Task: estimate the r²SCAN result for hexagonal Y2AgGa3 (P63/mmc, no. 194).
Answer: real permittivity ε′ at 633 nm -2.1 and optical dielectric constant (imaginary part, 633 nm) 17

Task: estimate the PBEsol+DMFT at 600 K with a fixed double counting result for trigonal TiTa2Fe8Al (P3m1, no. 156).
Answer: minimum of the magnetic-ion character at the VBM and at the CBM (DMFT, 0 if gapless or if the gap is set by a wide band) 0.00 %

Q: What does r²SCAN give for orthorhombic TeO3 (Pna21, no. 33)?
A: The NN Te–O separation is 1.89 Å.

Q: What does HSE06 give for a randomly substituted solid solution of ZnGe0.5Sn0.5P2 (I-42d, no. 122)?
A: The calculated E_gap with SO coupling is 1.83 eV, the calculated direct gap Eg^dir is 1.95 eV and the calculated band gap bowing parameter is 0.52 eV.